First-principles data

At the PBEsol level, LaTiAlGe2 (I-4m2) shows a volume of the conventional unit cell (10 atoms) of 197.3 Å³.
At the PBEsol level, AgInSTe (Cc) shows a volume of the conventional unit cell (Z = 4) of 448.4 Å³ and a volume per atom of 28.02 Å³.
According to r2SCAN+D3(BJ), SrCaLi (P4/nmm) has a volume of the conventional unit cell (6 atoms) of 243.3 Å³.
According to MACE-MPA-0 (machine-learned potential), CuAu-ordered Ga2AsP (P-4m2) has a volume of the conventional unit cell of 88.81 Å³ and a number of formula units Z of 1.
At the OFR2 level, orthorhombic CuFe2S3 shows a volume of the conventional unit cell of 421.9 Å³, a number of formula units Z of 4 and a volume per atom of 17.58 Å³.
At the r2SCAN+U level, LiMnAlF6 (P321) shows a volume of the conventional unit cell (Z = 3) of 291.9 Å³ and a volume per atom of 10.81 Å³.
According to r2SCAN+rVV10, Na4Y3NpTe8 (R-3m) has a volume of the conventional unit cell (hexagonal axes, Z = 3) of 1513 Å³.
At the r²SCAN level, Ir2PtNi (Cmcm) shows a volume of the conventional unit cell (16 atoms) of 218.7 Å³ and a volume per atom of 13.67 Å³.
According to LDA, LaIrRh (Imma) has a volume of the conventional unit cell of 216.6 Å³ and a number of atoms in the cell of 12.
At the r2SCAN+rVV10 level, platinum(IV) sulfide (PtS2) (P-3m1) (remark: doubtful: it relaxed to a cell whose proportions differ from the given one's by over 8%) shows a volume of the conventional unit cell (3 atoms) of 56.13 Å³.
At the r²SCAN level, La2CuTi3O10 (I-4m2) shows a volume of the conventional unit cell of 383.0 Å³ and a number of atoms in the cell of 32.
According to r2SCANh, CsCrSe2 (R3m) has a volume of the conventional unit cell (hexagonal axes) of 316.3 Å³, a number of formula units Z of 3 and a volume per atom of 26.36 Å³.